DFT results

compound  space group  method  result
ZrRhP  Pnma  PBEsol  conventional cell volume (Z = 4) 179.4 Å³
ZrHfO<sub>4</sub>  P2/c  PBEsol  unit cell volume 168.7 Å³; number of formula units Z 2; volume per atom 14.06 Å³